Simulation summary

Within r2SCAN, monoclinic Cu2SeCl2 (C2/c, no. 15) is found to have an EFG V_zz (Cl) of 13.2 ×10²¹ V/m², a η of the EFG at Cl of 0.98, a Cl quadrupolar coupling constant C_Q (absolute value) of 26.0 MHz and a highest NQR transition frequency for Cl of 15.0 MHz.